Computed values

r²SCAN gives Al$_{8}$AsP$_{7}$ (space group P2/m) a unit cell volume of 1340 Å³, a number of formula units Z of 4 and a volume per atom of 20.94 Å³. vdW-DF2 gives AgIr2Sn2 (space group P-3m1) a unit cell volume (Z = 1) of 109.5 Å³ and a volume per atom of 21.90 Å³.